| Compound | Symmetry | Functional | Plasma energy of the free electrons [eV] |
|---|---|---|---|
| Mg$_8$Ti$_4$O$_7$N$_5$ | C2/m, No. 12 | r2SCAN, from the optical spectrum | 3.02 |
| TaGa$_2$ | Cmmm, No. 65 | r2SCAN, from the optical spectrum | 4.40 |
| MgCd | Pm$\bar{3}$m, No. 221 | r2SCAN, from the optical spectrum | 8.55 |
| Ni$_6$Zn$_2$C | Fm$\bar{3}$m, No. 225 | r2SCAN, from the optical spectrum | 2.23 |
| In$_3$Te$_4$ | R$\bar{3}$m, No. 166 | r2SCAN, from the optical spectrum | 3.20 |
| Sc$_2$Si | Pnma, No. 62 | r2SCAN, from the optical spectrum | 1.80 |
| Y$_6$TaO$_{12}$ | R$\bar{3}$, No. 148 | r2SCAN, from the optical spectrum | 0.72 |
| Y$_2$ZnO$_2$ | I4/mmm, No. 139 | r2SCAN, from the optical spectrum | 4.58 |